With PBE, we obtain for Sc3Hf (P63/mmc) a net moment of 0.0 μB/atom.
With r2SCAN, we obtain for Zr4CdC3 (R-3m) a net moment of 0.0 μB/atom.
With r2SCAN+D3(BJ), we obtain for CuZn2O3 (I4/mmm) a net moment of 0.2 μB/atom.
Calculations on Sc2CuGa (P4/mmm) with r2SCAN yield a net moment of 0.0 μB/atom.
Calculations on PrBS3 (Pna21) with PBE (remark: 4f moments left out) yield a net moment of 0.0 μB/atom.
With HSE06, we obtain for YHTe (P-6m2) a net moment of 0.0 μB/atom.
With r2SCAN, we obtain for MoRuGe (Pnma) a net moment of 0.0 μB/atom.
Calculations on Be2As2Te (P2221) with r2SCAN yield a net moment of 0.0 μB/atom.
With r2SCANh, we obtain for NaZn4N3 (R-3m) a net moment of 0.0 μB/atom.
Calculations on LiAu(OH)2 (Pccm) with optB86b-vdW yield a net moment of 0.0 μB/atom.
Calculations on Ni2AsTe2 (P63mc) with r2SCAN yield a net moment of 0.0 μB/atom.
Calculations on Li4PaAgSi3 (Pmm2) with r2SCAN yield a net moment of 0.0 μB/atom.
With r2SCAN+rVV10, we obtain for Na2Be(CO3)2 (P-1) a net moment of 0.0 μB/atom.
Calculations on K3BN2 (P42/mnm) with r2SCAN+rVV10 yield a net moment of 0.0 μB/atom.
With r2SCAN, we obtain for Bi2ZnTiO6 (I4mm) a net moment of 0.0 μB/atom.
Calculations on TaPt5Si (P4/mmm) with r2SCAN yield a net moment of 0.0 μB/atom.